{"compound": "Ag4SbS5", "space_group": "I4/m", "method": "r²SCAN", "shear modulus μ [GPa]": 24.1, "Young modulus [GPa]": 65.1, "negative ratio of transverse to axial strain": 0.35, "D_calc [g/cm^3]": 6.14, "K [GPa]": 70.4, "universal elastic anisotropy index": 0.34}
{"compound": "Pt2SnSb2Te", "space_group": "P21", "method": "r2SCAN+rVV10", "shear modulus μ [GPa]": 68, "Young modulus [GPa]": 171}
{"compound": "C30H22N4O8", "space_group": "P-1", "method": "r2SCAN+rVV10", "shear modulus μ [GPa]": 10.0, "Young modulus [GPa]": 26.4, "negative ratio of transverse to axial strain": 0.32, "D_calc [g/cm^3]": 1.59, "K [GPa]": 16.7, "universal elastic anisotropy index": 13}
{"compound": "In2Nb3Cl9", "space_group": "C2/m", "method": "r²SCAN", "shear modulus μ [GPa]": 5.3, "Young modulus [GPa]": 14.0, "negative ratio of transverse to axial strain": 0.32, "D_calc [g/cm^3]": 3.74, "K [GPa]": 12.5, "universal elastic anisotropy index": 2.6}
{"compound": "CaNi2In2", "space_group": "C2/m", "method": "r²SCAN", "shear modulus μ [GPa]": 27.4, "Young modulus [GPa]": 72.7, "negative ratio of transverse to axial strain": 0.33, "D_calc [g/cm^3]": 6.41, "K [GPa]": 70.0, "universal elastic anisotropy index": 0.73}
{"compound": "Sr3ScP3", "space_group": "Pnma", "method": "r2SCAN+rVV10", "shear modulus μ [GPa]": 26.3, "Young modulus [GPa]": 66.5, "negative ratio of transverse to axial strain": 0.26, "D_calc [g/cm^3]": 3.44, "K [GPa]": 45.8, "universal elastic anisotropy index": 0.24}
{"compound": "NaSrBr3", "space_group": "R-3", "method": "r²SCAN", "shear modulus μ [GPa]": 7, "Young modulus [GPa]": 19}
{"compound": "Ag3SeO3F3", "space_group": "R3", "method": "r²SCAN", "shear modulus μ [GPa]": 10.2, "Young modulus [GPa]": 29.2, "negative ratio of transverse to axial strain": 0.43, "D_calc [g/cm^3]": 6.37, "K [GPa]": 53.0, "universal elastic anisotropy index": 1.7}